We ran r²SCAN on recoil-free γ-ray resonance absorption by iridium-193 in Y$_3$RhIr$_2$In$_2$Sn (space group Amm2) and found that its isomeric shift of iridium referred to Ir metal is 1.22 mm/s. When recoil-free γ-ray resonance absorption by iridium-193 in CoNi$_2$Ir (space group P2/m) is calculated with r²SCAN, the isomeric shift of iridium referred to Ir metal is 1.10 mm/s. We ran r2SCAN+rVV10 on recoil-free γ-ray resonance absorption by iridium-193 in CaIrF$_6$ (space group C2/m) and found that its isomeric shift of iridium referred to Ir metal is -1.57 mm/s. We ran r²SCAN on the 193Ir Mössbauer spectrum of YIrPdIn (space group F-43m) and found that its isomeric shift of iridium referred to Ir metal is 0.45 mm/s and its Ir Mössbauer ΔE$_Q$ is 0.00 mm/s. We ran r²SCAN on recoil-free γ-ray resonance absorption by iridium-193 in YIrSn (space group Pnma) and found that its isomeric shift of iridium referred to Ir metal is 0.53 mm/s. When recoil-free γ-ray resonance absorption by iridium-193 in La$_2$IrTe (space group R$\bar{3}$m) is calculated with r2SCAN+rVV10, the isomeric shift of iridium referred to Ir metal is 3.67 mm/s. When the 193Ir Mössbauer spectrum of Fe2NiIr (space group Pmmm) is calculated with r²SCAN, the isomeric shift of iridium referred to Ir metal is 0.71 mm/s. We ran r²SCAN on the 193Ir Mössbauer spectrum of IrPdZnSn (space group I-4m2) and found that its isomeric shift of iridium referred to Ir metal is -0.97 mm/s. We ran r²SCAN on recoil-free γ-ray resonance absorption by iridium-193 in YIrPtGe$_2$ (space group P4/nmm) and found that its isomeric shift of iridium referred to Ir metal is -0.56 mm/s. When recoil-free γ-ray resonance absorption by iridium-193 in Zr$_2$RhIrGe$_2$ (space group Pmc2$_1$) is calculated with r²SCAN, the isomeric shift of iridium referred to Ir metal is -0.09 mm/s. When recoil-free γ-ray resonance absorption by iridium-193 in Ni$_8$Ir$_2$Ge (space group C2/m) is calculated with r²SCAN, the isomeric shift of iridium referred to Ir metal is 0.81 mm/s. We ran r²SCAN on recoil-free γ-ray resonance absorption by iridium-193 in Li$_3$Mg$_2$IrO$_6$ (space group C2/m) and found that its isomeric shift of iridium referred to Ir metal is -0.01 mm/s. When recoil-free γ-ray resonance absorption by iridium-193 in Rh$_3$Ir$_2$Cu (space group P4/mmm) is calculated with r²SCAN, the isomeric shift of iridium referred to Ir metal is 0.56 mm/s. When recoil-free γ-ray resonance absorption by iridium-193 in SrIrSiN (space group P4/nmm) is calculated with r²SCAN, the isomeric shift of iridium referred to Ir metal is 0.35 mm/s. We ran r²SCAN on recoil-free γ-ray resonance absorption by iridium-193 in ScIrPdAl (space group F$\bar{4}$3m) and found that its isomeric shift of iridium referred to Ir metal is 0.87 mm/s and its Ir Mössbauer ΔE$_Q$ is 0.00 mm/s. When recoil-free γ-ray resonance absorption by iridium-193 in BaIrZn$_2$ (space group Cmcm) is calculated with r²SCAN, the isomeric shift of iridium referred to Ir metal is 0.89 mm/s.